Calculated properties

C17H21BrO (P21) was studied in r2SCAN+rVV10, where its energy above the ground-state hull equals 135 meV/atom, its cohesive energy per atom equals 4.72 eV per atom and its ρ equals 1.49 g/cm³.

Within r2SCAN+rVV10, monoclinic Rb3Ac2UTe6 (C2/m, No. 12) is found to have an energy above the ground-state hull of 4 meV/atom, a cohesive energy per atom of 4.19 eV per atom, a ρ of 5.69 g/cm³ and a ΔEf with SOC of -1.566 eV per atom.

tetragonal Li2BeSiTe4 (I-4, No. 82) was studied in r2SCAN+rVV10, where its energy above the ground-state hull equals 7 meV/atom, its cohesive energy per atom equals 3.34 eV per atom, its ρ equals 4.30 g/cm³ and its ΔEf with SOC equals -0.582 eV per atom.

triclinic Cs2HgIn2Cl6 (P-1, No. 2) was studied in r2SCAN+rVV10, where its energy above the ground-state hull equals 119 meV/atom, its cohesive energy per atom equals 2.94 eV per atom, its ρ equals 3.61 g/cm³ and its ΔEf with SOC equals -1.523 eV per atom.

tetragonal Cs2RbAu3 (P4/mmm, No. 123) was studied in r2SCAN meta-GGA, where its energy above the ground-state hull equals 13 meV/atom, its cohesive energy per atom equals 2.40 eV per atom, its ρ equals 6.98 g/cm³ and its ΔEf with SOC equals -0.279 eV per atom.

monoclinic K2Tl3GaBr6 (C2/m, No. 12) was studied in r2SCAN+rVV10, where its energy above the ground-state hull equals 63 meV/atom, its cohesive energy per atom equals 2.93 eV per atom, its ρ equals 4.96 g/cm³ and its ΔEf with SOC equals -1.148 eV per atom.

Within r2SCAN+rVV10, monoclinic K2BaZn2S4 (C2/m, No. 12) is found to have an energy above the ground-state hull of 55 meV/atom, a cohesive energy per atom of 3.62 eV per atom and a ρ of 3.20 g/cm³.

Within r2SCAN meta-GGA, monoclinic RbAcGeO4 (P21/m, No. 11) is found to have an energy above the ground-state hull of 49 meV/atom, a cohesive energy per atom of 5.33 eV per atom, a ρ of 5.48 g/cm³ and a ΔEf with SOC of -2.544 eV per atom.

trigonal strontium nickel niobate (Sr3NiNb2O9) (P-3m1, No. 164) was studied in r2SCAN+U, where its energy above the ground-state hull equals 0.0 meV/atom and its ρ equals 5.64 g/cm³.

When MgSe (cubic) is measured, the density is 4.2 g/cm³. When MgSe (phase not stated) is measured, the cohesive energy is 662 kJ/mol (heats of formation). Within r2SCAN+rVV10, orthorhombic magnesium selenide (MgSe) (Pmmn, No. 59) is found to have an energy above the ground-state hull of 100 meV/atom, a cohesive energy per atom of 3.63 eV per atom and a ρ of 3.09 g/cm³.

tetragonal BaSrCu4V4O16 (I-42d, No. 122) was studied in r2SCAN+U, where its energy above the ground-state hull equals 7 meV/atom and its ρ equals 4.75 g/cm³.

Within r2SCAN+rVV10, K3PuP2S8 (P21/c) is found to have an energy above the ground-state hull of 0.0 meV/atom, a cohesive energy per atom of 3.93 eV per atom, a ρ of 3.18 g/cm³ and a ΔEf with SOC of -1.193 eV per atom.

Within r2SCAN meta-GGA, tetragonal RbAgMg2F6 (P4/mmm, No. 123) is found to have an energy above the ground-state hull of 11 meV/atom, a cohesive energy per atom of 4.38 eV per atom and a ρ of 4.67 g/cm³.

Within r2SCAN meta-GGA, monoclinic LuBiO4 (P21/c, No. 14) is found to have an energy above the ground-state hull of 0.0 meV/atom, a cohesive energy per atom of 5.17 eV per atom, a ρ of 9.48 g/cm³ and a ΔEf with SOC of -2.095 eV per atom.

triclinic C26H32N4NiO4P2S4 (P-1, No. 2) was studied in r2SCAN+rVV10, where its energy above the ground-state hull equals 200 meV/atom, its cohesive energy per atom equals 4.72 eV per atom and its ρ equals 1.56 g/cm³.

Within r2SCAN+rVV10, AuAsSe (P21/c) is found to have an energy above the ground-state hull of 21 meV/atom, a cohesive energy per atom of 3.28 eV per atom, a ρ of 8.30 g/cm³ and a ΔEf with SOC of -0.089 eV per atom.

monoclinic RbGdP2Se6 (P21, No. 4) was studied in r2SCAN+rVV10, where its energy above the ground-state hull equals 0.0 meV/atom, its cohesive energy per atom equals 3.79 eV per atom and its ρ equals 4.72 g/cm³.

LaBi2O4At (P4/mmm) was studied in r2SCAN meta-GGA, where its energy above the ground-state hull equals 0.0 meV/atom, its ρ equals 8.57 g/cm³ and its ΔEf with SOC equals -1.875 eV per atom.

monoclinic Tl2InGaBr4 (P2/m, No. 10) was studied in r2SCAN+rVV10, where its energy above the ground-state hull equals 101 meV/atom, its cohesive energy per atom equals 2.77 eV per atom, its ρ equals 5.54 g/cm³ and its ΔEf with SOC equals -0.691 eV per atom.

LiCeP4O12 (C2/c) was studied in r2SCAN+U, where its energy above the ground-state hull equals 0.0 meV/atom and its ρ equals 3.30 g/cm³.

Within r2SCAN+rVV10, orthorhombic Cs2MgZnAs2 (Ibam, No. 72) is found to have an energy above the ground-state hull of 14 meV/atom, a cohesive energy per atom of 2.57 eV per atom and a ρ of 4.85 g/cm³.

triclinic C7H11O15S2Sc3 (P-1, No. 2) was studied in r2SCAN+rVV10, where its energy above the ground-state hull equals 108 meV/atom, its cohesive energy per atom equals 5.14 eV per atom and its ρ equals 2.28 g/cm³.

Within r2SCAN+rVV10, triclinic C10H10CaO8S2 (P-1, No. 2) is found to have an energy above the ground-state hull of 166 meV/atom, a cohesive energy per atom of 5.00 eV per atom and a ρ of 1.80 g/cm³.

K2CeCuF8 (P-1) was studied in r2SCAN meta-GGA, where its energy above the ground-state hull equals 74 meV/atom, its cohesive energy per atom equals 4.53 eV per atom and its ρ equals 3.77 g/cm³.